{"formula": "Mn1 Rh1 Ti4", "sg": "P4/mmm", "xc": "r²SCAN", "Ti 3d PDOS per atom integrated over occupied states": 2.9, "occupied Ti 3d band centre relative to E_F [eV]": -1.45, "Mn 3d PDOS per atom integrated over occupied states": 5.9, "occupied Mn 3d band centre relative to E_F [eV]": -1.85, "Rh 4d PDOS per atom integrated over occupied states": 8.3, "occupied Rh 4d band centre relative to E_F [eV]": -3.40}
{"formula": "pyrite-type SnO₂", "xc": "GW (G0W0@r2SCAN)", "theoretical electronic band gap [eV]": 2.66, "measured": "SnO2 (P42/mnm): band gap = 3.6 eV (0 K)"}
{"formula": "Cr4 Sc1 Ta1", "sg": "F4̄3m", "xc": "r²SCAN", "elastic modulus c11 [GPa]": 297, "elastic modulus c12 [GPa]": 164, "elastic modulus c44 [GPa]": 86.6}
{"formula": "LaTcSiN", "sg": "P4/nmm", "xc": "r²SCAN", "size of the N NMR quadrupolar coupling C_Q [MHz]": 0.087, "highest nuclear quadrupole resonance frequency of nitrogen [MHz]": 0.065}